{"formula": "orthorhombic BiP3Se2Te4", "sg": "Imm2, No. 44", "xc": "revPBE", "cell volume (Z = 2) [Å³]": 550.5, "volume per atom [Å³]": 27.52}
{"formula": "cubic Cs2FeInF6", "sg": "Fm-3m, No. 225", "xc": "r²SCAN+U", "cell volume (40 atoms) [Å³]": 770.4}
{"formula": "tetragonal Cd2GeSiAs4", "sg": "I-4, No. 82", "xc": "r²SCAN+rVV10", "cell volume [Å³]": 388.6, "number of formula units Z": 2}
{"formula": "monoclinic hafnia", "xc": "SevenNet-l3i5+D3(BJ) (machine-learned potential)", "cell volume (Z = 4) [Å³]": 137.8}
{"formula": "orthorhombic Ba2PtGeBN", "sg": "Imm2, No. 44", "xc": "r²SCAN+rVV10", "cell volume [Å³]": 1140, "number of atoms in the cell": 48}
{"formula": "trigonal Hf3Pb2C2", "sg": "P-3m1, No. 164", "xc": "r2SCAN", "cell volume (Z = 1) [Å³]": 132.2}
{"formula": "monoclinic SiBr2Cl", "sg": "C2/m, No. 12", "xc": "MACE-MPA-0+D3(BJ) (machine-learned potential)", "cell volume (Z = 4) [Å³]": 535.5}
{"formula": "cubic NaMgPtH6", "sg": "F-43m, No. 216", "xc": "r2SCAN", "cell volume [Å³]": 318.2, "number of formula units Z": 4}